{"compound": "Y2Pd3PtIn2", "space_group": "P3m1", "method": "r2SCAN", "energy above the convex hull [meV atom⁻¹]": 4, "cohesive energy [eV atom⁻¹]": 4.81, "density of states at the Fermi energy [per eV per atom]": 0.58, "γ_bare [mJ/(mol K²)]": 10.88, "density ρ [g/cm3]": 9.47, "formation energy per atom including spin-orbit coupling [eV atom⁻¹]": -0.927}
{"compound": "Ni5PdTe12", "space_group": "C2/m", "method": "r²SCAN+rVV10", "energy above the convex hull [meV atom⁻¹]": 13, "cohesive energy [eV atom⁻¹]": 3.53, "density of states at the Fermi energy [per eV per atom]": 0.46, "γ_bare [mJ/(mol K²)]": 19.4, "density ρ [g/cm3]": 7.52, "formation energy per atom including spin-orbit coupling [eV atom⁻¹]": -0.250}